pyrite-type RuS2 (Pa-3) by rVV10 -> lattice parameter along the a axis 5.719 Å [measured: a = 5.57 Å (C2 (pyrite type))]
TaTi3 (Pmm2) by DFT (r2SCAN) -> maximum ρλ over the transport axes 13.6 ×10⁻¹⁶ Ω m², transport spin polarisation 6 %
Ag2In2STe3 (C2), F(S) center by hybrid DFT (HSE06) (remark: further charges may be stable) -> (+1/-1) CTL above the VBM 1.01 eV, (+1/-1) CTL below the CBM 0.05 eV
lead selenide (110) [Fm-3m] on Si2CN4(100) [Aea2] by r2SCAN+rVV10 -> W_sep 0.63 J/m^2, shortest interatomic distance across the interface 2.32 Å, interface dipole -0.91 eV